Crystal, Space group, Theory, Result
HfTiGa2, I41md, r²SCAN, Ti-projected spin moment magnitude from a calculation with spin-orbit coupling 0.50 Bohr magnetons
K2YNpTe4, P2/m, r2SCAN+rVV10, Np-projected spin moment magnitude from a calculation with spin-orbit coupling 3.69 Bohr magnetons